- CaNiP2O7 [P21/c]: r2SCAN+U (remark: the magnetic order is undecided) magnetic moment per atom 0.1 μ_B/atom
- ordered In1.5Ga0.5O3 [Cmc2_1], holes: HSE06 + SOC maximum power factor per unit relaxation time (PF/τ) at 300 K 15 ×10¹⁰ W/(m K² s), maximum power factor per unit relaxation time (PF/τ) at 600 K 24 ×10¹⁰ W/(m K² s), maximum power factor per unit relaxation time (PF/τ) at 900 K 34 ×10¹⁰ W/(m K² s)
- Ag5ZnAl2 [Pbam]: DFT-r2SCAN N(E_F) 0.22 per eV per atom
- BiTeI [P21/m], Pr on Bi's site, in equilibrium with the phases into which the crystal would decompose: r2SCAN+rVV10 with HSE06 band edges formation energy in the 0 charge state with the Fermi level at the valence band maximum 0.72 eV
- Sc4In3N7 [I4/mmm], 3 GPa: DFT-HSE06 theoretical direct gap E_g,dir 1.658 eV, median of the optical transition energies 6.442 eV
- TaNi2B2 [I4/mmm]: DFT-r2SCAN hyperbolic bandwidth 0.00 eV, mean imaginary dielectric constant ε₂ due to interband transitions at wavelengths of 800 to 2500 nm 32
- YSbSe3 [P2_1/m], Mg(Y): r2SCAN+rVV10 with HSE06 band edges acceptor level (−1/0) above E_v 0.04 eV, acceptor level (−1/0) below E_c 1.30 eV
- Hf2Mo3VC6 [P3m1]: DFT-HSE06 theoretical band gap E_g 0.0 eV
- Mn3Ir [P4/mmm]: DFT-r2SCAN average Mn Bader charge 0.42 e, average Ir Bader charge -1.27 e
- amorphous Ge43Se20Te20S17: r2SCAN with HSE06's shift (remark: a learned potential made the glass) optical constant n at 1550 nm 3.450
- a-As46Se19Te19S16: r2SCAN+rVV10 (remark: a learned potential made the glass) mass density 4.466 g cm⁻³, E-modulus 16.501 GPa, average coordination number 2.470, average bond distance 2.466 Å, per-atom formation energy 0.018 eV/atom
- NaC6 [R-3m]: PBEsol with the coupling to phonons γ 7.52 mJ/(mol K²)
- Pd2ZrSi [Cmcm]: DFT-r2SCAN N(E_F) 0.57 per eV per atom
- Sc2OsTl [P4/mmm]: DFT-r2SCAN interband imaginary permittivity ε″ at 0.5 eV 42, interband imaginary permittivity ε″ at 0.75 eV 17, interband imaginary permittivity ε″ at 1 eV 9.5, interband imaginary permittivity ε″ at 1.25 eV 12, interband imaginary permittivity ε″ at 1.5 eV 31, interband imaginary permittivity ε″ at 2 eV 25
- Pb3MgS4 [P4/mmm], biaxial ε_∥ = +3%, (001) plane: DFT-HSE06 theoretical band gap E_g 0.9 eV
- P2_1/c XeF4(11-1)/P6_3mc CdSe(10-10) heterojunction: r2SCAN+rVV10 with HSE06 band edges hole barrier from XeF4 into CdSe -3.54 eV, electron barrier from CdSe into XeF4 -0.35 eV
- I4/mmm Sr4P2O(001) with an Im-3m V(100) overlayer: r2SCAN+rVV10 closest atomic contact across the interface 2.51 Å, potential step due to the interface dipole 1.99 eV
- NaGeTaO5 [C2/c]: DFT-r2SCAN shear modulus G 52.8 GPa, E-modulus 133 GPa, Poisson ratio 0.26, ρ 5.77 g cm⁻³, bulk modulus of elasticity 80.2 GPa, A^U 2.0
- Fd-3m HfMo2(100) on I4/mmm Na3PaF8(001): r2SCAN+rVV10 (remark: this method failed a lab check: work of separation) separation work 1.29 J/m²
- ZrZn2Ge2 [Cmcm]: DFT-r2SCAN rms Fermi velocity √⟨v_F²⟩ 0.54 ×10⁶ m/s, ħω_ln 15 meV, root-mean-square phonon energy ħω_2 weighted by electron–phonon coupling 18 meV, product λ⟨ω²⟩ of electron-phonon coupling strength and mean-square phonon energy 150 meV², phonon energy ħω where cumulative λ(ω) reaches λ/2 17 meV, highest phonon energy ħω_max 29 meV
- CaNiSi2 [P6_3/mmc]: DFT-r2SCAN N(E_F) 0.30 per eV per atom
- La3CS2 [Fddd]: DFT-r2SCAN average Bader volume per La atom 22.1 Å³, average Bader volume per C atom 22.2 Å³, average Bader volume per S atom 28.5 Å³
- Nb2CSi [P6_3/mmc]: DFT-r2SCAN min. optical phonon freq. at Γ (imag. as negative) 113.6 cm-1
- CsCl-type cobalt monosilicide [Pm-3m], strained +6.75% in shear between [001] and [110]: DFT (LDA) magnetic moment per atom 0.1 μ_B/atom